DFT results

Crystal	Space group	System	Method	Remark	Result	measured
Cs2Sr2PAs	No. 99	-	PBEsol	doubtful	average electronic part of the relative permittivity 6.246; isotropically averaged refractive index n(λ → ∞) 2.499	-
Fm-3m NbN(100) on P4/mmm NbIr(110)	-	-	r2SCAN+rVV10	-	interfacial work of separation 3.44 J/m²; minimum atom–atom distance between film and substrate 2.09 Å; CPD -1.51 eV	-
Cs2AgCuF6	No. 139	-	r2SCAN+U	-	⟨V_Bader⟩(Cs) 30.0 Å³; ⟨V_Bader⟩(Ag) 15.3 Å³; ⟨V_Bader⟩(Cu) 9.3 Å³; ⟨V_Bader⟩(F) 13.6 Å³	-
Cu2Al	No. 164	-	r²SCAN	-	formation enthalpy -0.22 eV/atom	Cu2Al (γ): formation enthalpy = -68.9 kJ/mol
Ba4SrS5	No. 71	-	r2SCAN+rVV10	-	hull distance 12 meV atom⁻¹; cohesive energy of the solid 5.07 eV/atom; crystallographic density D_x 4.19 g/cm^3	-
Ba2WO3F4	No. 9	fluorine-site sulfur, site 4a at 0.46 0.17 0.19	r2SCAN with HSE06 band edges	further charges may be stable	PL FWHM (300 K, hole capture, initial charge -1) 0.69 eV	-
LiCuHfBr6	No. 146	+2.25% shear strain between [1-100] and [0001]	HSE06+D3(BJ)	-	calculated lowest direct bandgap 3.559 eV; strain energy per atom 0.268 meV atom⁻¹; shear stress 0.147 GPa	-
glassy aluminum hafnium silicon oxynitride (Hf/(Al+Hf+Si) = 0.32, Si/(Al+Hf+Si) = 0.16, N/(N+O) = 0.1)	-	-	r2SCAN+rVV10	a learned potential made the glass	dens. 5.467 g/cm^3; Young's modulus (Y) 137.536 GPa; average cation coordination 4.973; mean bond length 1.916 Å; formation energy E_f -3.110 eV/atom	-
Mo2WH3	No. 63	-	r2SCAN-L	-	formation enthalpy 0.05 eV/atom	-
Rb2MgGeTe4	No. 121	-1.6% biaxial strain in the (100) plane	r²SCAN	-	minimum optical phonon frequency ω_min at the Γ point (imaginary modes negative) 46.49 1/cm	-
LiTl2HgCl5	No. 36	-	r2SCAN+rVV10	-	hull distance 24 meV atom⁻¹; cohesive energy of the solid 2.80 eV/atom; crystallographic density D_x 5.60 g/cm^3; ΔE_f with SOC -1.243 eV/atom	-
SrAu2F12	No. 115	-	r2SCAN+rVV10	-	average electron effective mass 1.90 m_0	-
NbS2	R-3m	sheet, 4 layers	rev-vdW-DF2	-	cleaving energy 0.40 J/m²	-
(010)-oriented Ta3W2C5 surface	No. 71	4.4 Å film	r²SCAN	-	WF 3.54 eV	-
Mg3RhIr2Ga3	P-62m	-	r²SCAN	-	⟨V_Bader⟩(Mg) 5.3 Å³; ⟨V_Bader⟩(Rh) 21.5 Å³; ⟨V_Bader⟩(Ir) 27.1 Å³; ⟨V_Bader⟩(Ga) 15.8 Å³	-
VB3	No. 12	-	r²SCAN	-	stiffness coefficient c44 284 GPa; stiffness coefficient c55 277 GPa; stiffness coefficient c66 283 GPa; stiffness coefficient c15 -84.8 GPa; stiffness coefficient c25 27.9 GPa; stiffness coefficient c35 -60.1 GPa	-
In2Se3	No. 44	hydrogen interstitial, in the growth that favours it most	r2SCAN+rVV10 with HSE06 band edges	-	defect formation energy at mid-gap 0.68 eV	-
Na2N2F	No. 166	-	r²SCAN	-	net magnetization 0.07 Bohr magnetons per atom	-
CdZn3Se4	No. 215	at 300 K	r²SCAN	-	lattice thermal conductivity 8.4 W m-1 K-1; κ_L (isotopically pure) 8.6 W m-1 K-1; lattice thermal conductivity including grain-boundary scattering (100 nm grains) 4.1 W m-1 K-1; thermal diffusivity due to phonons 5.1 mm²/s; C_V per unit volume 1.63 MJ/(m³ K); heat-capacity-weighted anharmonic linewidth (% of frequency) 1.3	-
Na2AuSn3	No. 194	-	r²SCAN	-	B_0 42 GPa	-
(010)-oriented Al2NP surface	No. 8	8.7 Å film	r2SCAN+D4	-	surface formation energy 1.14 J/m²	-
DyAuGe	No. 186	-	r²SCAN	metallic, and in good metals electrons carry most of the heat	B/G 2.04; compressional wave velocity 3.86 km/s; shear-wave speed c_s 2.10 km/s; Debye sound velocity v_D 2.34 km/s; Debye temp. 254 K; minimum lattice contribution to the thermal conductivity 0.59 W m-1 K-1	-
Cd2SeTe	No. 122	-	LDA	-	volume per atom 30.5 Å³/atom	-
InSb/CdTe heterostructure, pseudomorphic on InSb(110)	-	-	HSE06 with spin–orbit coupling	-	valence-band edge of the first layer above that of the second layer 0.708 eV; calculated bandgap of the first layer 0.0771 eV; calculated bandgap of the second layer 1.27 eV	the interface of InSb with CdTe: valence band offset = 0.87 eV (in size)